Calculated properties

Within DFT-r2SCAN, AgPt (P4/mmm, tetragonal) (superlattice, 1/1 stacking) is found to have a resistivity ρ at 300 K of 7.0 μΩ·cm.

Within DFT-PBEsol, Zr4N3 (Cmmm, orthorhombic) is found to have a resistivity ρ at 300 K of 22.6 μΩ·cm.

Within DFT-PBEsol, YTiN2 (R-3m, rhombohedral) is found to have a resistivity ρ at 300 K of 17.3 μΩ·cm.